r2SCAN predicts that orthorhombic W₂FeB₂ in Immm has a density of states at the Fermi energy including spin-orbit interaction of 0.41 per eV per atom and a cohesive energy including spin-orbit coupling of 6.79 eV/atom.

r2SCAN gives tetragonal LaRhPdSn₂ in P4/nmm a G-modulus of 37.2 GPa, a Young modulus of 100 GPa, a Poisson's ratio σ of 0.35, a ρ_calc of 8.75 g/cm3, an inverse volume compressibility of 109 GPa and a universal anisotropic index of 0.31.